Calculations on CaBeOsO5 (space group C2/c) with r²SCAN yield a states at the Fermi level per eV per atom of its element (Ca 3d) of 0.022, a states at the Fermi level per eV per atom of its element (Os 5d) of 0.85 and a states at the Fermi level per eV per atom of its element (O 2p) of 0.17.
With r²SCAN, we obtain for Y$_{4}$Ni$_{2}$Pd (space group I$\bar{4}$2d, tetragonal) a states at the Fermi level per eV per atom of its element (Y 4d) of 0.64, a states at the Fermi level per eV per atom of its element (Ni 3d) of 0.24 and a states at the Fermi level per eV per atom of its element (Pd 4d) of 0.13.
Calculations on Cu5Ga (space group C2/m) with r²SCAN yield a states at the Fermi level per eV per atom of its element (Cu 3d) of 0.10, a states at the Fermi level per eV per atom of its element (Ga 4s) of 0.087 and a states at the Fermi level per eV per atom of its element (Ga 4p) of 0.47.
With r2SCAN+rVV10, we obtain for BaZrBi2 (space group R-3m) a states at the Fermi level per eV per atom of its element (Ba 5d) of 0.17, a states at the Fermi level per eV per atom of its element (Zr 4d) of 0.33, a states at the Fermi level per eV per atom of its element (Bi 6s) of 0.001 and a states at the Fermi level per eV per atom of its element (Bi 6p) of 0.13.
With r2SCAN+rVV10, we obtain for Rb$_{4}$U$_{3}$PuSe$_{8}$ (space group R$\bar{3}$m, rhombohedral) a states at the Fermi level per eV per atom of its element (U 6d) of 0.066, a states at the Fermi level per eV per atom of its element (U 5f) of 0.35, a states at the Fermi level per eV per atom of its element (Pu 6d) of 0.050, a states at the Fermi level per eV per atom of its element (Pu 5f) of 1.53 and a states at the Fermi level per eV per atom of its element (Se 4p) of 0.019.
Calculations on Mg$_{2}$CrIr$_{5}$B$_{2}$ (space group P4/mbm, tetragonal) with r²SCAN yield a states at the Fermi level per eV per atom of its element (Cr 3d) of 0.35, a states at the Fermi level per eV per atom of its element (Ir 5d) of 0.19 and a states at the Fermi level per eV per atom of its element (B 2p) of 0.12.
With r²SCAN, we obtain for RhUS3 (space group Pnma) a states at the Fermi level per eV per atom of its element (Rh 4d) of 0.69, a states at the Fermi level per eV per atom of its element (U 6d) of 0.087, a states at the Fermi level per eV per atom of its element (U 5f) of 0.77 and a states at the Fermi level per eV per atom of its element (S 3p) of 0.16.
With r²SCAN, we obtain for Hf$_{4}$ZnC$_{2}$As (space group P$\bar{6}$m2, hexagonal) a states at the Fermi level per eV per atom of its element (Hf 5d) of 0.72, a states at the Fermi level per eV per atom of its element (Zn 3d) of 0.026, a states at the Fermi level per eV per atom of its element (C 2p) of 0.12, a states at the Fermi level per eV per atom of its element (As 4s) of 0.010 and a states at the Fermi level per eV per atom of its element (As 4p) of 0.34.
With r²SCAN, we obtain for Mg$_{2}$Ir$_{2}$Si$_{3}$ (space group C2/m, monoclinic) a states at the Fermi level per eV per atom of its element (Ir 5d) of 0.23 and a states at the Fermi level per eV per atom of its element (Si 3p) of 0.21.
Calculations on NaLi$_{4}$Cu$_{3}$F$_{12}$ (space group Im$\bar{3}$, cubic) with r²SCAN yield a states at the Fermi level per eV per atom of its element (Cu 3d) of 2.33 and a states at the Fermi level per eV per atom of its element (F 2p) of 0.66.
With r2SCAN+rVV10, we obtain for In$_{4}$SnTe$_{5}$ (space group I4/mmm, tetragonal) a states at the Fermi level per eV per atom of its element (In 5s) of 0.40, a states at the Fermi level per eV per atom of its element (In 5p) of 0.18, a states at the Fermi level per eV per atom of its element (Sn 5s) of 0.071, a states at the Fermi level per eV per atom of its element (Sn 5p) of 0.27, a states at the Fermi level per eV per atom of its element (Te 5s) of 0.023 and a states at the Fermi level per eV per atom of its element (Te 5p) of 0.41.
With r²SCAN, we obtain for CoNi$_{4}$Zn$_{5}$ (space group P4/mmm, tetragonal) a states at the Fermi level per eV per atom of its element (Co 3d) of 0.51, a states at the Fermi level per eV per atom of its element (Ni 3d) of 0.33 and a states at the Fermi level per eV per atom of its element (Zn 3d) of 0.010.
With r²SCAN, we obtain for MgNiZn$_{2}$ (space group I4/mmm, tetragonal) a states at the Fermi level per eV per atom of its element (Ni 3d) of 0.34 and a states at the Fermi level per eV per atom of its element (Zn 3d) of 0.005.
With r²SCAN, we obtain for Y$_{8}$CoGa$_{2}$ (space group C2/m, monoclinic) a states at the Fermi level per eV per atom of its element (Y 4d) of 0.76, a states at the Fermi level per eV per atom of its element (Co 3d) of 0.26, a states at the Fermi level per eV per atom of its element (Ga 4s) of 0.013 and a states at the Fermi level per eV per atom of its element (Ga 4p) of 0.24.
With r²SCAN, we obtain for SrNi10P6 (space group Cmce) a states at the Fermi level per eV per atom of its element (Sr 4d) of 0.29, a states at the Fermi level per eV per atom of its element (Ni 3d) of 0.50 and a states at the Fermi level per eV per atom of its element (P 3p) of 0.42.
With r²SCAN, we obtain for Sc$_{5}$Cu$_{4}$Au (space group P4/mmm, tetragonal) a states at the Fermi level per eV per atom of its element (Sc 3d) of 0.76, a states at the Fermi level per eV per atom of its element (Cu 3d) of 0.10 and a states at the Fermi level per eV per atom of its element (Au 5d) of 0.083.